First-principles data

Formula & Space group & Theory & Hyperbolic bandwidth [eV] & Average interband contribution to Im(ε) in the 800–2500 nm range \\
\hline
yttrium nickel gold germanide Y2Ni3AuGe4 & P-4m2 & r²SCAN & 0.00 & 26 \\
zirconium gold boride Zr5Au3B & P63/mcm & r²SCAN & 0.00 & 37 \\
Sn4Sb2P & R-3m & r2SCAN+rVV10 & 0.00 & 70 \\
Au4Zn2In intermetallic & R-3m & r²SCAN & 0.00 & 51 \\